{"compound": "La2CuSb4", "space_group": "P-4m2", "system": "121Sb Mössbauer spectrum", "method": "r2SCAN+rVV10", "site-averaged isomer shift δIS (rel. to InSb) [mm/s]": -0.17}